At the r2SCAN meta-GGA level, Y3ReO7 (No. 20) shows a stiffness matrix element C11 of 193 GPa, a stiffness matrix element C12 of 84.6 GPa, a stiffness matrix element C13 of 106 GPa, a stiffness matrix element C22 of 302 GPa, a stiffness matrix element C23 of 122 GPa and a stiffness matrix element C33 of 309 GPa.